SrAl2O4 in Ama2, electrons by HSE06 + spin-orbit coupling → (S²σ/τ)_max at T = 300 K 2.8 ×10¹⁰ W/(m K² s), (S²σ/τ)_max at T = 600 K 7.7 ×10¹⁰ W/(m K² s), (S²σ/τ)_max at T = 900 K 14 ×10¹⁰ W/(m K² s)